Te2Se [R3m], (0001) biaxial strain, ε = +1.2% by rev-vdW-DF2 => strain energy 1.785 meV per atom, average of the two in-plane principal stresses (tension taken as positive) 0.787 GPa
In2S3 [R-3c], -0.5% biaxial strain in the (10-10) plane by r2SCAN+D4 => strain energy 0.461 meV per atom, average of the two in-plane principal stresses (tension taken as positive) -0.602 GPa
HfZr2Pt4Bi4 [I-42m], [100]–[001] shear strain: +1.12% by GGA-PBEsol => strain energy 0.423 meV per atom, σ_shear 0.508 GPa
SrIr2O6 [P-31m], +5.4% shear strain between [11-20] and [1-100] by r²SCAN (remark: doubtful) => strain energy 5.141 meV per atom, σ_shear 2.189 GPa
beta-vanadia, -1.2% [100] uniaxial strain by LDA => strain energy 1.119 meV per atom, tension-positive uniaxial stress -2.504 GPa
Ca4H6BrCl [C2/m], -1.5% [010] uniaxial strain by SevenNet-0 (machine-learned potential) => strain energy 0.580 meV per atom, tension-positive uniaxial stress -0.875 GPa
Sc2AlN3 [I4/mmm], +2.25% axial strain along [001] at fixed cross-section by vdW-DF-C09 => strain energy 6.290 meV per atom, tension-positive uniaxial stress 8.157 GPa
wurtzite indium(III) antimonide, +1.2% [0001] uniaxial strain by SCAN => strain energy 1.241 meV per atom, tension-positive uniaxial stress 1.101 GPa
PbSnSe2 [P4/mmm], (001) biaxial strain, ε = -1.6% by PET-OMAD-S (machine-learned potential) => strain energy 6.201 meV per atom, average of the two in-plane principal stresses (tension taken as positive) -2.389 GPa
SrLaPSe [R3m], (0001) biaxial strain, ε = +1.6% by PET-MAD-S 1.6 (machine-learned potential) => strain energy 4.688 meV per atom, average of the two in-plane principal stresses (tension taken as positive) 1.553 GPa
AlB3N4 [P-43m], -0.5% [110] uniaxial strain by PET-OMAD-S+D3(BJ) (machine-learned potential) => strain energy 0.305 meV per atom, tension-positive uniaxial stress -2.927 GPa
Mg2Hg2Se3Te [R3m], -1% biaxial strain in the (11-20) plane by r²SCAN => strain energy 1.298 meV per atom, average of the two in-plane principal stresses (tension taken as positive) -0.707 GPa
ordered Mg0.2Cd0.8Te [R3m], +2.25% [1-100] uniaxial strain by SG4 => strain energy 1.902 meV per atom, tension-positive uniaxial stress 0.855 GPa
ilmenite-type zinc metatitanate [R-3], +1% axial strain along [0001] at fixed cross-section by PET-OMat-S (machine-learned potential) => strain energy 0.745 meV per atom, tension-positive uniaxial stress 2.217 GPa
ordered InAs0.25P0.75 [Pm-3m], +2% [110] uniaxial strain by GFN1-xTB (tight binding) => strain energy 1.418 meV per atom, tension-positive uniaxial stress 1.305 GPa
ErZrCo2 [Fm-3m], +3% (110) biaxial strain, out-of-plane dimension fixed by MACE-MPA-0 (machine-learned potential) => strain energy 22.20 meV per atom, average of the two in-plane principal stresses (tension taken as positive) 6.453 GPa